{"compound": "Mg2Nb2O7", "space_group": "C2/m", "method": "r²SCAN", "cell volume per atom [Å3/atom]": 13.5}
{"compound": "cubic CsPbCl3", "space_group": "Pm-3m", "method": "PBEsol", "calculated band-gap energy [eV]": 1.74}
{"compound": "Sr4RhPt", "space_group": "C2/c", "method": "vdW-DF2", "electronic DOS in a window of about ±0.4 eV centered on the Fermi energy [states/eV per atom]": 0.475}
{"compound": "Zr3TiTa2Ge4", "space_group": "Amm2", "method": "HSE06", "electronic DOS in a window of about ±0.2 eV centered on the Fermi energy [states/eV per atom]": 0.316}
{"compound": "N3ScY2", "space_group": "P-3m1", "system": "p-type conduction", "method": "r²SCAN+SOC", "remark": "The undoped crystal's own electrons and holes change the coefficient by 10 μV/K or more up to 10¹⁹ per cm³ at 600 K and up to 10¹⁹ at 900 K, and the second set's often at heavier doping and lower temperature too. Those values, of which some even have their sign reversed, hang on the gap, and on giving electrons and holes the same relaxation time. r2SCAN usually makes a gap too narrow. HSE06 gives these bands a gap of 0.98 eV", "Seebeck coefficient α for a doping density of 1e+18/cm³ at 900 K [uV/K]": -106, "Seebeck coefficient α for a doping density of 1e+19/cm³ at 900 K [uV/K]": 165, "Seebeck coefficient α for a doping density of 1e+20/cm³ at 900 K [uV/K]": 274, "Seebeck coefficient α for a doping density of 1e+21/cm³ at 900 K [uV/K]": 122}
{"compound": "AgEuO12P4", "space_group": "P2_1/c", "method": "r²SCAN", "local magnetic moment on Ag [μ_B]": -0.06, "local magnetic moment on Eu [μ_B]": 6.02}
{"compound": "Bi2CrNiO6", "space_group": "P2_1/c", "method": "r²SCAN+U", "calculated insulating-spin bandgap [eV]": 2.96}
{"compound": "As4Ba3Ni6O24V2", "space_group": "P1", "method": "r²SCAN", "mass per unit volume [g/cc]": 5.16, "formation energy with respect to competing phases [meV/atom]": 0, "atomisation energy per atom [eV/atom]": 5.11}
{"compound": "Sc3SnN2", "space_group": "P63/mmc", "system": "neutral Sn interstitial, 36-atom cell", "method": "r²SCAN", "largest displacement of a host atom [Å]": 0.750}
{"compound": "BiNiIn2O6", "space_group": "R3", "method": "r²SCAN+U", "remark": "may be too low, without LO-TO splitting", "ω_max [1/cm]": 584}
{"compound": "BaPtSb", "space_group": "P-6m2", "method": "r²SCAN+rVV10", "L* (CIELAB colour)": 76, "a*": -3, "colour coordinate b*": 15, "CIELAB chroma C*": 15}
{"compound": "Be2N3P", "space_group": "Cmc2_1", "method": "r²SCAN", "total (electronic + ionic) dielectric constant": 8.7}
{"compound": "zinc-blende BeTe(111)B on rhombohedral InSe(0001)", "method": "r²SCAN+rVV10", "work of separation W_sep [J/m²]": 0.43, "shortest distance across the interface [Å]": 2.28, "interface dipole barrier [eV]": 1.05}
{"compound": "C7H12N4O5", "space_group": "P21", "method": "r²SCAN+rVV10", "valence-band separation E_v1 − E_v2 [eV]": 0.00}
{"compound": "strontium silicofluoride (SrSiF6)", "space_group": "Fm-3m", "method": "r²SCAN", "energy above the convex hull [meV/atom]": 42, "atomisation energy per atom [eV/atom]": 5.23, "mass per unit volume [g/cc]": 2.77}
{"compound": "NaSbSe2", "space_group": "R-3m", "system": "on the lattice of NaGdSe2", "method": "MACE-MPA-0 (machine-learned potential)", "minimum optical phonon frequency ω_min at the Γ point (imaginary modes negative) [1/cm]": 60.68}
{"compound": "R-3m MgB9N(01-15) on I-42d CuGaSe2(103)", "method": "r²SCAN+rVV10 with HSE06 band edges", "valence band offset ΔE_v (positive if lower in CuGaSe2) [eV]": 0.0749, "conduction band offset ΔE_c (positive if lower in CuGaSe2) [eV]": 1.06}
{"compound": "IrRu2", "space_group": "P6_3/mmc", "method": "PBEsol+DMFT", "calculated band-gap energy [eV]": 0.00}
{"compound": "CaGdLuO4", "space_group": "Imma", "method": "HSE06", "calculated E_g (direct) [eV]": 5.39, "calculated fundamental gap including spin–orbit effects [eV]": 5.20}
{"compound": "α-trilithium nitride", "system": "electrons as charge carriers", "method": "r²SCAN+SOC", "Seebeck coefficient α for a doping density of 1e+18/cm³ at 600 K [uV/K]": -552, "Seebeck coefficient α for a doping density of 1e+19/cm³ at 600 K [uV/K]": -360, "Seebeck coefficient α for a doping density of 1e+20/cm³ at 600 K [uV/K]": -193, "Seebeck coefficient α for a doping density of 1e+21/cm³ at 600 K [uV/K]": -66}
{"compound": "GeRh6Ti5", "space_group": "P2/m", "method": "r²SCAN", "plasma frequency ω_p [eV]": 1.78, "√⟨v_F²⟩ [×10⁵ m/s]": 2.25, "ρ_0λ product [×10⁻¹⁶ Ω m²]": 39.5, "ħω_p,min [eV]": 1.44, "Drude plasma energy (maximum over directions) [eV]": 2.02, "ρ × λ (best axis) [×10⁻¹⁶ Ω m²]": 33.6}
{"compound": "chromic fluoride (CrF3)", "space_group": "R-3c", "system": "(11-20) surface, top layer 2 F, then F", "method": "r²SCAN+U", "site-projected magnetic moment of the outermost Cr atoms [μ_B]": 2.24}
{"compound": "C17H15NO2S", "space_group": "P-1", "method": "r²SCAN+rVV10", "energy above the convex hull [meV/atom]": 208, "atomisation energy per atom [eV/atom]": 5.08, "mass per unit volume [g/cc]": 1.42}
{"compound": "Bi3LaTe6", "space_group": "P2_1/m", "system": "vacancy on the Te sublattice (VTe), at (0.12, 0.25, 0.48), Wyckoff 2e, for the growth condition that minimizes the defect's E_f", "method": "r²SCAN+rVV10 with HSE06 band edges", "remark": "further charges may be stable", "formation energy with the Fermi level at midgap [eV]": 1.14}